DFT results

r2SCAN run on monoclinic Y₂IrSi₂ [C2/m] finished: log-log slope of magnetic moment versus volume = 0.23, K = 115 GPa
WC run on monoclinic Cd₂Bi₂O₇ [C2/m] finished: average DOS within approximately ±0.4 eV of the Fermi level = 0.305 states/eV per atom
mBJ run on cubic LiScAuIn [F-43m] finished: calculated bandgap energy = 0.3 eV
r2SCAN run on orthorhombic Ba₂FeO₃ [Immm] finished: lattice constant a = 3.842 angstrom, b-axis lattice constant = 4.110 angstrom, cell length c = 13.30 angstrom, D_calc = 5.985 g/cm3, average nearest-neighbor distance ⟨dNN⟩ = 2.238 angstrom, mean Fe–neighbor distance (4 nearest neighbors) = 2.012 angstrom
DD-r2SCANH with spin-orbit coupling run on monoclinic Cs₃Al₃OSe₄S [P2₁/c] finished: DD-r2SCANH minimum direct gap minus fundamental gap = 0.05 eV
r2SCAN + SOC run on monoclinic K₃Tl₂Br₅ [C2/m] finished: VB spin splitting = 0.00 meV, α (VB spin splitting) = 0.00 eV Å, magnitude of the conduction-band spin splitting = 0.00 meV, linear spin-splitting coefficient of the conduction band = 0.00 eV Å
PBEsol run on Ti2Co [I4/mmm], at 8 GPa finished: net magnetization = 0.0 μB per atom
BLYP run on trigonal Ca₂H₃Br [P-3m1], (10-10)-oriented surface, 10.0 Å slab finished: surface electron affinity (EA) = 0.7 eV
r2SCAN run on monoclinic CsRbMgPb [P2₁/m] finished: nearest-neighbour Mg–Pb distance = 2.83 angstrom, nearest-neighbour Rb–Pb distance = 3.96 angstrom, nearest-neighbour Cs–Rb distance = 4.06 angstrom
r2SCAN run on tetragonal MgAg₁₄Sn [P4/mmm] finished: distance between nearest silver atoms = 2.89 angstrom, nearest-neighbour Ag–Sn distance = 2.92 angstrom, nearest-neighbour Mg–Ag distance = 2.92 angstrom
r2SCAN run on trigonal V₂O₂(CN₂) [P-3m1] finished: magnetic Curie temperature = 161 K, mean-field critical temperature = 219 K, Curie-Weiss temperature θCW = 219 K, magnon bandwidth = 77 meV, spin wave stiffness D = 102 meV Å², A_exch = 2.3 pJ/m
HSE12s run on monoclinic K₂HSBr [P2₁/m], (010)-oriented surface, 9.6 Å slab finished: calculated bandgap energy = 4.1 eV
HSE06 run on hexagonal Pt₂Ga [P6₃/mmc] finished: average DOS within approximately ±0.2 eV of the Fermi level = 0.201 states/eV per atom
r2SCAN run on rhombohedral Sr₄In₂Ga [R-3m], (10-11)-oriented surface, 14.3 Å slab finished: average DOS within approximately ±0.2 eV of the Fermi level = 0.950 states/eV per atom
PET-OMat-S (machine-learned potential) run on orthorhombic WNb₂C₃ [Amm2] finished: softest optical mode frequency at q = 0 (negative if unstable) = 129.8 cm⁻¹
HSE06 run on tetragonal InAlB₂N₄ [I-42m] (remark: doubtful) finished: hole eff. mass (directional harmonic avg.) = 0.628 mₑ
r2SCAN+rVV10 shifted to the HSE06 gap run on CsPuBr6 [R-3m] finished: n⊥c (λ = 589 nm) = 2.27, n (E ∥ c, λ = 589 nm) = 2.71
r2SCAN+rVV10 run on triclinic C₂₀H₄₄Li₂N₄ [P-1] finished: average Li Bader charge = 0.89 e, average C Bader charge = 0.18 e, average N Bader charge = -1.22 e, average H Bader charge = -0.01 e
r2SCAN+rVV10 run on tetragonal LiZn₂GaS₄ [I-42m] finished: D_calc = 3.59 g/cm3, energy relative to competing phases = 2 meV atom⁻¹, crystal binding energy relative to isolated atoms = 3.62 eV atom⁻¹
r2SCAN run on orthorhombic ZrMoSi [Pnma] finished: average DOS within approximately ±0.4 eV of the Fermi level = 0.434 states/eV per atom
LAK run on CrB-type VB [Cmcm], uniaxial strain ∥ [100]: -1.5% finished: average DOS within approximately ±0.2 eV of the Fermi level = 0.282 states/eV per atom, ⟨vF⟩ = 4.268 10⁵ m/s
r2SCAN+rVV10 with HSE06 band edges run on monoclinic BiSbTe₃ [P2/m], Bi self-interstitial (Biᵢ), Δμ at the growth limit of lowest defect ΔHf (remark: further charges may be stable) finished: defect formation energy at the valence band maximum (q = +3) = 0.73 eV, defect formation energy at the valence band maximum (q = +2) = 1.30 eV, defect formation energy at the valence band maximum (q = +1) = 1.76 eV
r2SCAN run on Sr2TiRuO6 [P4/mmm] finished: CIELAB lightness = 54, redness (a*) = 0.00, yellowness (b*) = 0.00, C* = 0.00
PBEsol run on orthorhombic Zn₅S₂Se₃ [Imm2] finished: softest optical mode frequency at q = 0 (negative if unstable) = 54.64 cm⁻¹, average electronic part of the relative permittivity = 6.874, mean long-wavelength refractive index = 2.622